Calculations on La6CdInC2 in No. 123 with DFT (PBEsol) yield a volume of the unit cell (10 atoms) of 275.0 Å³.